Simulation summary

Formula  Symmetry  Method  Remark  net magnetic moment per f.u. [μB]
NaNi₇Bi  P4/nmm  r2SCAN+rVV10  the magnetic order is undecided  4.65
CdInAlO₄  Imma  r²SCAN  -  0.00
RbFeUS3  Cmcm  r²SCAN  -  1.00
Hf₃Cr₅  Cmmm  GGA-PBEsol  doubtful; another spin order may be lower  4.81
La₂Mn₂Zn₁₅  R-3m  r²SCAN  -  0.00
Pa₂CN₂  P-3m1  r²SCAN  -  0.00
CrCoPt₂  P4/mmm  r²SCAN  -  5.44
Tb₂SeS  R3m  r²SCAN  4f moments left out  0.00
Cu₂IO₆  P2/m  r2SCAN+rVV10  -  0.00
Ca₂Au₂Ge  C2/c  r²SCAN  -  0.00
LaAu₂In₂  P4/nmm  r²SCAN  -  0.00
CaPtZn₂  Pnma  r²SCAN  -  0.00
VSnS2Se2  P3m1  LDA  another spin order may be lower  1.03
normal spinel magnesium indium sulfide  -  r²SCAN  -  0.00
Hf₃C₂S  P6₃/mmc  r²SCAN  -  0.00
Ni₆InSb  P4/mmm  r²SCAN  the magnetic order is undecided  0.55
Ti7TaC8  Fm-3m  r²SCAN  -  0.00
Bi4O2(SO4)S3  P1  r2SCAN+rVV10  -  0.00
rhombohedral holmium oxyfluoride  -  r²SCAN  other calculations of this phase find no net moment  4.00
MnNiSe2  P-3m1  GGA-PBEsol  -  3.11
Li₂PbMnBr₆  R3  r2SCAN+U+rVV10  -  0.00
sodium perruthenate  I4₁/a  r2SCAN+rVV10  -  0.00
SrGaP  Pnma  HSE  -  0.00
Sr₂CuRuO₆  I4/m  r2SCAN+U  -  1.0